Simulation summary

Crystal & Space group & System & Theory & Result \\
\hline
Cd1 Hg2 La3 & No. 164 & - & LDA & density of electronic states g(E) within roughly 0.4 eV on either side of the Fermi level 1.070 states/eV per atom \\
B4 Co1 Fe1 Pt2 & No. 6 & - & r2SCAN & density of electronic states g(E) within roughly 0.4 eV on either side of the Fermi level 0.267 states/eV per atom \\
Fe1 Re1 Ti2 & No. 123 & - & SCAN & density of electronic states g(E) within roughly 0.4 eV on either side of the Fermi level 0.629 states/eV per atom \\
N6 Nb2 Ta3 V1 & No. 143 & (0001)-plane biaxial strain: +2.4% & r2SCAN & density of electronic states g(E) within roughly 0.4 eV on either side of the Fermi level 0.143 states/eV per atom; total energy per atom referenced to zero strain 26.08 meV/atom; mean in-plane normal stress in the tension-positive convention 15.18 GPa \\